First-principles data

HSE06 gives Li2Ag8Be5Ge4SiS20 [C2, no. 5] a total magnetization per formula unit of 0.00 μB.
r2SCAN predicts that the Th-Os compound ThOs [Pm-3m, no. 221] has a magnetic moment of 0.00 μB per formula unit.
r2SCAN gives Rh2GeS5 [P-1, no. 2] a total spin moment of 0.00 μB per formula unit.
PBEsol+SOC predicts that the copper cadmium zinc oxide CuCdZnO3 [P-3m1, no. 164] (remark: another spin order may be lower) has a net moment of 1.00 μB/formula unit.
r2SCAN gives the cesium gold fluoride CsAu2F7 [Ccce, no. 68] a magnetic moment of 0.00 μB/formula unit.
PBEsol gives the chromium arsenide CrAs2 [Pa-3, no. 205] (remark: another spin order may be lower) a magnetic moment of 2.57 μB/formula unit.
r2SCAN predicts that YB2C2 [Pbam, no. 55] has a magnetic moment of 0.00 μB/formula unit.
HSE06 gives the manganese iron silicide MnFeSi8 [Cmmm, no. 65] (remark: doubtful; another spin order may be lower) a net magnetic moment of 1.02 μB per formula unit.